Simulation summary

According to r2SCAN meta-GGA, V$_{4}$Mo$_{3}$Cr (space group #123) has an E above hull of 34 meV/atom, a cohesion energy of 4.96 eV per atom, a DOS(E$_{F}$) of 0.78 per eV per atom, a bare Sommerfeld coefficient of 14.80 mJ/(mol K²) and a ρ$_{calc}$ of 8.10 g/cm^3. At the r2SCAN meta-GGA level, Rh$_{5}$Ge$_{2}$As (space group #55) shows an E above hull of 57 meV/atom, a cohesion energy of 5.19 eV per atom, a DOS(E$_{F}$) of 0.40 per eV per atom, a bare Sommerfeld coefficient of 7.60 mJ/(mol K²) and a ρ$_{calc}$ of 10.58 g/cm^3. According to r2SCAN meta-GGA, Ca$_{4}$InBi (space group #123) has an E above hull of 32 meV/atom, a cohesion energy of 2.85 eV per atom, a DOS(E$_{F}$) of 0.07 per eV per atom, a bare Sommerfeld coefficient of 0.96 mJ/(mol K²), a ρ$_{calc}$ of 3.64 g/cm^3 and an energy of formation including the spin-orbit interaction of -0.665 eV per atom. At the r2SCAN meta-GGA level, ScZrPd$_{2}$ (space group #63) shows an E above hull of 25 meV/atom, a cohesion energy of 5.25 eV per atom, a DOS(E$_{F}$) of 0.71 per eV per atom, a bare Sommerfeld coefficient of 6.72 mJ/(mol K²) and a ρ$_{calc}$ of 7.86 g/cm^3. At the PBEsol+DMFT level, Y$_{2}$TiIrSi$_{2}$ (space group #115) (in the unit cell of Y$_{2}$TiCoSi$_{2}$) shows an electronic specific-heat coefficient γ of 21.174 mJ/(mol K²). According to r²SCAN+rVV10, amorphous As37Se46Te17 (remark: a learned potential made the glass) has a phonon entropy at 300 K of 5.26 k_B per atom and a zero point energy E$_{ZP}$ of 24.3 meV/atom. According to r2SCAN meta-GGA, TmRh3B (space group Pm-3m) has an E above hull of 0.0 meV/atom, a DOS(E$_{F}$) of 0.62 per eV per atom, a bare Sommerfeld coefficient of 7.30 mJ/(mol K²), a ρ$_{calc}$ of 11.39 g/cm^3 and a total moment (4f moments not included) of 0.46 μB per formula unit. At the PBEsol+DMFT level, ZrRuFeSn (space group #216) shows an electronic specific-heat coefficient γ of 0.892 mJ/(mol K²). At the r2SCAN meta-GGA level, Y$_{4}$AgAl (space group #123) shows an E above hull of 36 meV/atom, a cohesion energy of 4.07 eV per atom, a DOS(E$_{F}$) of 0.63 per eV per atom, a bare Sommerfeld coefficient of 8.88 mJ/(mol K²) and a ρ$_{calc}$ of 5.03 g/cm^3. According to PBEsol+DMFT, Y2NiPdAs2 (space group Pmc21) has an electronic specific-heat coefficient γ of 2.772 mJ/(mol K²). At the r2SCAN meta-GGA level, Ba$_{2}$Co$_{4}$Ge$_{3}$As (space group #38) shows an E above hull of 71 meV/atom, a cohesion energy of 4.16 eV per atom, a DOS(E$_{F}$) of 0.27 per eV per atom, a bare Sommerfeld coefficient of 6.3 mJ/(mol K²) and a ρ$_{calc}$ of 6.58 g/cm^3. At the PET-OMAD-S (machine-learned potential) level, AgCuAl$_{2}$Se$_{4}$ (space group #121) shows a lowest optical phonon frequency at Γ (imaginary shown as negative) of 48.77 1/cm, an orientation-averaged linear thermal expansion coefficient α$_{L}$(300 K) of 5.276 10⁻⁶/K, a Grüneisen constant γ at 300 K of 0.603, a constant-pressure heat capacity at 300 K of 185.68 J/(mol K) and an entropy S at T = 298.15 K of 289.12 J/(mol K). According to PBEsol+DMFT, Ni2Co4Al3 (space group P-3m1) (on the lattice of Ti2Co4Al3) has an electronic specific-heat coefficient γ of 96.75 mJ/(mol K²). According to r2SCAN meta-GGA, Sc2Ta3C4 (space group C2/m) has an E above hull of 0.0 meV/atom, a cohesion energy of 7.73 eV per atom, a DOS(E$_{F}$) of 0.31 per eV per atom, a bare Sommerfeld coefficient of 6.66 mJ/(mol K²), a ρ$_{calc}$ of 9.83 g/cm^3 and an energy of formation including the spin-orbit interaction of -0.795 eV per atom. At the PBEsol+DMFT level, LiMnN (space group #31) shows an electronic specific-heat coefficient γ of 20.091 mJ/(mol K²). According to r2SCAN meta-GGA, Y$_{10}$Ga$_{3}$Sb$_{3}$ (space group #189) has an E above hull of 2 meV/atom, a cohesion energy of 4.45 eV per atom, a DOS(E$_{F}$) of 0.46 per eV per atom, a bare Sommerfeld coefficient of 17.1 mJ/(mol K²), a ρ$_{calc}$ of 5.61 g/cm^3 and an energy of formation including the spin-orbit interaction of -0.869 eV per atom.